Computed values

A Li interstitial in alacranite (As8S9) in No. 13 was studied in the study of a defect in DD-RSH-CAM (with r2SCAN+rVV10's lattice and size correction), where its defect's donor level by DD-RSH-CAM, below the conduction-band bottom equals 0.53 eV, its defect's acceptor level by DD-RSH-CAM, above the valence-band top equals 2.56 eV and its defect's deepest level by DD-RSH-CAM, from the nearer band edge equals 0.53 eV.